Calculated properties

We ran r2SCAN on H₄K₂N₂O₂Si (space group P2₁/c) and found that its nearest neighbours (N–H) is 1.01 Å, its nearest neighbours (Si–O) is 1.61 Å and its nearest neighbours (K–O) is 2.71 Å.